First-principles data

When KTlMn2Cl6 (space group C2/c) is calculated with hybrid DFT (HSE06), the sizes of the largest moments within atomic spheres (Mn) is 4.33 μB. We ran hybrid DFT (HSE06) on Sr11Sb10 (space group No. 139) and found that its sizes of the largest moments within atomic spheres (Sb) is 0.12 μB. We ran hybrid DFT (HSE06) on KBaFeO3 (space group No. 64) and found that its sizes of the largest moments within atomic spheres (Fe) is 3.70 μB and its sizes of the largest moments within atomic spheres (O) is 0.21 μB. We ran hybrid DFT (HSE06) on (CH3NH3)2NaRuCl6 (space group No. 12) and found that its sizes of the largest moments within atomic spheres (Ru) is 0.77 μB. When MnAs2O6 (space group No. 162) is calculated with hybrid DFT (HSE06), the sizes of the largest moments within atomic spheres (Mn) is 4.35 μB. We ran hybrid DFT (HSE06) on Li2Mn3AlO8 (space group No. 12) and found that its sizes of the largest moments within atomic spheres (Mn) is 3.36 μB. When Li2CuCl4 (space group C2/m) is calculated with hybrid DFT (HSE06), the sizes of the largest moments within atomic spheres (Cu) is 0.67 μB. When Na2TlMnCl6 (space group No. 146) is calculated with hybrid DFT (HSE06), the sizes of the largest moments within atomic spheres (Mn) is 4.42 μB. We ran hybrid DFT (HSE06) on BiScCr2O6 (space group No. 146) and found that its sizes of the largest moments within atomic spheres (Cr) is 2.46 μB. We ran hybrid DFT (HSE06) on Sr3YMn2O8 (space group Amm2) and found that its sizes of the largest moments within atomic spheres (Mn) is 3.08 μB. We ran hybrid DFT (HSE06) on Tl3YbS3 (space group No. 11) and found that its sizes of the largest moments within atomic spheres (Yb) is 0.97 μB. When KAgNi2F6 (space group No. 123) is calculated with hybrid DFT (HSE06), the sizes of the largest moments within atomic spheres (Ni) is 1.74 μB. When CsGdFeO3 (space group No. 11) is calculated with hybrid DFT (HSE06), the sizes of the largest moments within atomic spheres (Gd) is 6.87 μB and the sizes of the largest moments within atomic spheres (Fe) is 3.23 μB. We ran hybrid DFT (HSE06) on RbCdTiCl6 (space group No. 9) and found that its sizes of the largest moments within atomic spheres (Ti) is 0.83 μB. We ran hybrid DFT (HSE06) on Cs2RhBr2Cl4 (space group No. 139) and found that its sizes of the largest moments within atomic spheres (Rh) is 0.66 μB. We ran hybrid DFT (HSE06) on Na3MnCr2O6 (space group No. 12) and found that its sizes of the largest moments within atomic spheres (Mn) is 3.38 μB and its sizes of the largest moments within atomic spheres (Cr) is 2.45 μB. When LiBiMnBr6 (space group P-31c) is calculated with hybrid DFT (HSE06), the sizes of the largest moments within atomic spheres (Mn) is 4.56 μB. We ran hybrid DFT (HSE06) on MgCrV(PO4)2F2 (space group No. 2) and found that its sizes of the largest moments within atomic spheres (Cr) is 2.46 μB and its sizes of the largest moments within atomic spheres (V) is 1.55 μB. When LiTiO2 (space group No. 70) is calculated with hybrid DFT (HSE06), the sizes of the largest moments within atomic spheres (Ti) is 0.65 μB. When AgFeGe2O6 (space group No. 15) is calculated with hybrid DFT (HSE06), the sizes of the largest moments within atomic spheres (Fe) is 4.02 μB and the sizes of the largest moments within atomic spheres (O) is 0.11 μB. When C18H12CuN6S4 (space group No. 2) is calculated with hybrid DFT (HSE06), the sizes of the largest moments within atomic spheres (Cu) is 0.47 μB. We ran hybrid DFT (HSE06) on Tl2WBr6 (space group No. 87) and found that its sizes of the largest moments within atomic spheres (W) is 1.32 μB.